Computed values

Sc6BiAs2S3 (space group C2/m) by r2SCAN meta-GGA → unit cell volume 483.4 Å³, number of formula units Z 2
scheelite-type samarium arsenate by DFT (PBEsol) → unit cell volume 293.4 Å³, number of atoms in the cell 24
rhombohedral Mg2Se3TeZn2 (space group R3m) by DFT (PBEsol) → unit cell volume (hexagonal axes, 24 atoms) 615.3 Å³
hexagonal Be5Zr (space group P6/mmm) by DFT (PBE) → cell volume 62.31 Å³, number of atoms in the cell 6
monoclinic FeNpO5Sr (space group C2/c) by r2SCAN+U → unit-cell volume 487.0 Å³, number of atoms in the cell 32
cubic AlCo28 (space group I-43m) by r2SCAN meta-GGA → conventional cell volume 633.9 Å³, number of atoms in the cell 58
orthorhombic indium oxide (In2O3) (space group Cmcm) by MACE-MPA-0 (machine-learned potential) → unit cell volume (20 atoms) 245.5 Å³
monoclinic CdCu2SSeSiTe2 (space group Cm) by DFT-LDA → volume of the unit cell (Z = 2) 368.7 Å³
Ni4Ga3Si (space group R3) by r2SCAN meta-GGA → cell volume V (hexagonal axes) 286.1 Å³, number of atoms in the cell 24
orthorhombic Cd3Hg2SSe4 (space group Imm2) by DFT (PBEsol) → cell volume V 553.5 Å³, number of atoms in the cell 20
LiCu3 (space group Pmm2) by DFT (PBEsol) → unit cell volume (Z = 1) 45.98 Å³
cubic Hg2Li2S3 (space group I2_13) by HSE06+D3 → unit-cell volume (Z = 4) 675.6 Å³, volume per atom 24.13 Å³